| crystal | symmetry | functional | result |
|---|---|---|---|
| orthorhombic Ba4AgCuO6 | Cmcm, No. 63 | r²SCAN | nearest neighbours (Cu–O) 1.84 Å; nearest neighbours (Ag–O) 2.10 Å; nearest neighbours (Ba–O) 2.59 Å |
| monoclinic Sr2Cu2NpS5 | C2/m, No. 12 | r²SCAN | nearest neighbours (Cu–S) 2.30 Å; nearest neighbours (Np–S) 2.67 Å; nearest neighbours (Sr–S) 2.96 Å |
| monoclinic La2MgPt2Al3 | Cm, No. 8 | r²SCAN | nearest neighbours (Pt–Al) 2.53 Å; nearest neighbours (Mg–Pt) 2.67 Å; nearest neighbours (La–Pt) 3.02 Å |
| tetragonal Ag9In2Sn | P4/mmm, No. 123 | r²SCAN | nearest neighbours (Ag–Ag) 2.96 Å; nearest neighbours (Ag–In) 2.96 Å; nearest neighbours (Ag–Sn) 2.96 Å |
| hexagonal WTeSe | P-6m2, No. 187 | r2SCAN+rVV10 | nearest neighbours (W–Se) 2.56 Å; nearest neighbours (W–Te) 2.70 Å |
| La2AgGa7 | P4mm | r²SCAN | nearest neighbours (Ga–Ga) 2.47 Å; nearest neighbours (Ag–Ga) 2.52 Å; nearest neighbours (La–Ga) 3.34 Å |
| Sc6SbSe3 | P21/m | r²SCAN | nearest neighbours (Sc–Se) 2.59 Å; nearest neighbours (Sc–Sb) 2.91 Å |
| La2Pt6SiB | I4mm | r²SCAN | nearest neighbours (Pt–B) 2.12 Å; nearest neighbours (Pt–Si) 2.30 Å; nearest neighbours (La–Pt) 2.96 Å |
| tetragonal Li2AgSbS4 | I-4, No. 82 | r²SCAN | nearest neighbours (Sb–S) 2.36 Å; nearest neighbours (Li–S) 2.42 Å; nearest neighbours (Ag–S) 2.54 Å |
| orthorhombic Sc6Co5 | Immm, No. 71 | r²SCAN | nearest neighbours (Sc–Co) 2.66 Å |
| hexagonal CaCu | P63/mmc, No. 194 | r2SCAN+rVV10 | nearest neighbours (Cu–Cu) 2.39 Å; nearest neighbours (Ca–Cu) 3.02 Å |
| monoclinic K3Dy2HoSe6 | C2/m, No. 12 | r2SCAN+rVV10 | nearest neighbours (Ho–Se) 2.86 Å; nearest neighbours (Dy–Se) 2.87 Å; nearest neighbours (K–Se) 3.26 Å |